With r²SCAN, we obtain for tetragonal RbCrF3 perovskite a volume of the unit cell (20 atoms) of 305.6 Å³ and a volume per atom of 15.28 Å³.
With HSE, we obtain for AlGa4N3As2 (P1) a volume of the unit cell of 149.9 Å³ and a number of atoms in the cell of 10.
Calculations on MgZn2Si3N6 (P31m) with r2SCAN+D3(BJ)-ATM yield a volume of the unit cell of 125.6 Å³ and a number of atoms in the cell of 12.
With PET-OMAD-S+D3(BJ) (machine-learned potential), we obtain for TeS2 (C2) (remark: doubtful: it relaxed to a cell whose proportions differ from the given one's by over 8%) a volume of the unit cell of 133.9 Å³ and a number of formula units Z of 2.